Calculated properties

At the DD-r2SCANH with spin-orbit coupling level, CdIn2SnP4 (space group I-42m) shows a DD-r²SCANH E_g(min. direct) − E_g(fundamental) of 0.00 eV.